ordered MgGe₂TeS₀.₅Se₁.₅ [Cm, No. 8] by r2SCAN → energy of formation -0.48 eV per atom
Cr₅RaSe₈ [C2/m, No. 12] by r2SCAN → energy of formation -1.03 eV per atom
Ni₉SnTa₂ [P4/mmm, No. 123] by r2SCAN → energy of formation -0.23 eV per atom
HfFe4Ag [F-43m] by r2SCAN → energy of formation 0.00 eV per atom
Cd₅Cu [P4/mmm, No. 123] by HSE06 (remark: doubtful: it includes the strain energy of another functional's geometry) → energy of formation 0.05 eV per atom
Ga₂SeSi [I-42d, No. 122] by MS-PBEl → energy of formation -0.19 eV per atom
C10H11Br2CuNO5S [P-1] by r²SCAN+rVV10 → energy of formation -0.33 eV per atom
AgAl₅Se₈ [C2, No. 5] by r2SCAN → energy of formation -0.92 eV per atom
BaF₅In [Immm, No. 71] by r2SCAN → energy of formation -3.37 eV per atom
Hf2FeAl3 [P4332] by r2SCAN → energy of formation -0.48 eV per atom
ordered GaP₀.₄As₀.₆ [R3m, No. 160] by PET-MAD-S 1.6 (machine-learned potential) → energy of formation -0.47 eV per atom
AlAuCuPd [F-43m, No. 216] by r2SCAN → energy of formation -0.45 eV per atom
δ-Al₃Pd₂ by HSE06 → energy of formation -0.92 eV per atom
Cd₅O₆Zn [P31m, No. 157] by r2SCAN → energy of formation -1.26 eV per atom
C₃NV₆ [R3, No. 146] by MS0 (remark: doubtful: it includes the strain energy of another functional's geometry) → energy of formation -0.62 eV per atom
As₄BeCdSn₂ [I-42m, No. 121] by r²SCAN+rVV10 → energy of formation -0.21 eV per atom